[r2SCAN+rVV10] Cs3Sn4Cl12 [Im-3m]: permittivity at 633 nm (ε1) = 3.6, permittivity at 633 nm (ε2) = 0.07
[DFT (r2SCAN)] Co5Fe3 [I4mm, tetragonal]: volume = 11.3 Å³/atom
[DFT-PBEsol] InAg2ScS4 [P2/m, monoclinic]: formation energy = -0.77 eV/atom
[DFT (r2SCAN)] Fe5Si [P-3m1, trigonal], Fe–Si antisite pair, charge: 0: energy to exchange two nearby atoms = 0.04 eV
[hybrid DFT (HSE06)] ScAgBaSe3 [P2_1/m, monoclinic], Mn-for-Sc substitution (Mn_Sc): transition level above valence band (0/-1) = 0.02 eV, transition level below conduction band (0/-1) = 1.39 eV
[DFT (LDA)] Ti2RhPtGa2 [P-6m2]: volume = 14.3 Å³/atom
[r2SCAN+U] Mo3Li4O8 [C2, monoclinic]: volume = 10.8 Å³/atom
[DFT-PBEsol] AuSrGe2 [Cmcm, orthorhombic], +2% (001) biaxial strain: volume = 22.8 Å³/atom
[DFT (r2SCAN)] Al2Mg5Sr [Immm, orthorhombic]: unscreened plasma energy of free electrons = 4.56 eV, least unscreened plasma energy over polarisations = 4.48 eV, lowest plasmon = 11.06 eV, plasmonic quality −ε1/ε2 at 633 nm = 0.38, sunlight absorbed by an opaque piece = 33 %, daylight through a 10 nm film = 16 %
[DFT-PBEsol] NbScLaNaO6 [R3, rhombohedral]: volume = 13.4 Å³/atom
[DFT (r2SCAN)] Pd2SmGe2(001) surface [I4/mmm, tetragonal], terminated by half a plane of Sm over Ge: work function = 2.78 eV
[DFT (r2SCAN)] AlWTi2 [P4/mmm, tetragonal], Zn-for-Al substitution (Zn_Al), sublattice concentration 1/8: substitution energy = 0.61 eV
[DFT-PBEsol] In2Rh4V3Nb [Amm2, orthorhombic] (remark: doubtful: the average over energy may be far from the value at the Fermi level itself, and can even change the other way): density of states within about 0.4 eV of the Fermi level = 0.830 states/eV per atom
[r2SCAN+rVV10] amorphous Ge29Ga28Te26Se17 (remark: a learned potential made the glass; this method failed its lab check; its conductivities tend to be low): Allen-Feldman thermal conductivity (600 K) = 0.207 W/(m K)
[DFT (r2SCAN)] ZnGe0.125Si0.875P2 [I-42d], random alloy: mean nearest neighbour distances (Ge–P) = 2.32 Å, mean nearest neighbour distances (Si–P) = 2.26 Å
[r2SCAN+rVV10] MgAl2Se4 [P-42m]: energy above hull = 18 meV/atom, cohesive energy = 4.01 eV/atom, density = 3.75 g/cm³